Simulation summary

| Compound | Symmetry | Case | Functional | Remark | Result | measured |
|---|---|---|---|---|---|---|
| M'-lutetium tantalate | - | -0.75% equibiaxial strain in (010) | PBEsol | - | photon energy at which the absorption coefficient reaches 10 μm⁻¹ 4.542 eV; R(589 nm) 16.33 %; index of refraction n for 589 nm light 2.356; 589 nm extinction coefficient 0.000; index of refraction n for 193 nm light 2.406; 193 nm extinction coefficient 1.072 | - |
| scheelite-type hafnium germanate | - | -1.2% equibiaxial strain in (110) | PBEsol | - | photon energy at which the absorption coefficient reaches 10 μm⁻¹ 4.681 eV; R(589 nm) 14.56 %; index of refraction n for 589 nm light 2.234; 589 nm extinction coefficient 0.000; index of refraction n for 193 nm light 2.979; 193 nm extinction coefficient 0.714 | - |
| K2PdF3Cl | Amm2 | - | HSE06 | - | photon energy at which the absorption coefficient reaches 10 μm⁻¹ 6.004 eV; R(589 nm) 4.999 %; index of refraction n for 589 nm light 1.576; 589 nm extinction coefficient 0.000; 193 nm extinction coefficient 1.086 | - |
| antimony sulfide (Sb2S3) | P2_1/m | - | r²SCAN+D3(BJ) | - | photon energy at which the absorption coefficient reaches 10 μm⁻¹ 1.600 eV; R(589 nm) 47.02 %; index of refraction n for 589 nm light 4.556; 589 nm extinction coefficient 1.878; index of refraction n for 193 nm light 1.287; 193 nm extinction coefficient 1.962 | Sb2S3 (amorphous): refractive index = 2.943 (at 800 nm, ellipsometry) |
| CdHgZn3Se5 | Cm | - | r²SCAN50 | - | photon energy at which the absorption coefficient reaches 10 μm⁻¹ 4.330 eV; R(589 nm) 16.58 %; index of refraction n for 589 nm light 2.373; index of refraction n for 193 nm light 2.822; 193 nm extinction coefficient 1.144 | - |
| CaZnCdSeO6 | R3 | - | r²SCAN | doubtful: the cells may differ in a second way, such as a distortion that only some of them made, so their differences needn't come from the stated change | photon energy at which the absorption coefficient reaches 10 μm⁻¹ 3.695 eV | - |
| BeCd2HgS4 | I-42m | - | MN15 | - | photon energy at which the absorption coefficient reaches 10 μm⁻¹ 4.382 eV; R(589 nm) 15.39 %; index of refraction n for 589 nm light 2.291; 589 nm extinction coefficient 0.000; index of refraction n for 193 nm light 2.519; 193 nm extinction coefficient 0.811 | - |
| Ge2SiN4 | I-42d | +1% uniaxial strain along [001] | evGW0@PBEsol | - | photon energy at which the absorption coefficient reaches 10 μm⁻¹ 5.987 eV; R(589 nm) 12.91 %; index of refraction n for 589 nm light 2.122; 589 nm extinction coefficient 0.000; index of refraction n for 193 nm light 2.595; 193 nm extinction coefficient 0.223 | - |
| krypton (Kr) | R-3m | - | DD-r²SCANH | - | photon energy at which the absorption coefficient reaches 10 μm⁻¹ 12.33 eV; R(589 nm) 2.319 %; index of refraction n for 589 nm light 1.359; 589 nm extinction coefficient 0.000; index of refraction n for 193 nm light 1.402; 193 nm extinction coefficient 0.000 | Kr (solid, Fm-3m): refractive index = 1.367 (at 589 nm, 67 K) |
| ZnAg2SiS4 | Fmm2 | - | HSE06 | - | photon energy at which the absorption coefficient reaches 10 μm⁻¹ 4.100 eV; R(589 nm) 16.80 %; index of refraction n for 589 nm light 2.389; 589 nm extinction coefficient 0.000; index of refraction n for 193 nm light 2.687; 193 nm extinction coefficient 1.432 | - |
| Ba4Ga6O12S | I-43m | on the lattice of Sr4Ga6O12S | HSE06 | - | photon energy at which the absorption coefficient reaches 10 μm⁻¹ 5.306 eV; R(589 nm) 7.572 %; index of refraction n for 589 nm light 1.759; 589 nm extinction coefficient 0.000; index of refraction n for 193 nm light 1.928; 193 nm extinction coefficient 0.411 | - |